First-principles data

tetragonal Hf2GeTiO8 (#115) / MACE-MPA-0 (machine-learned potential) / unit-cell volume (Z = 1) 129.3 Å³
chalcopyrite LiGaTe2 (I-42d) / PET-MAD-S 1.6+D3(BJ) (machine-learned potential) / unit-cell volume 466.6 Å³ / number of atoms in the cell 16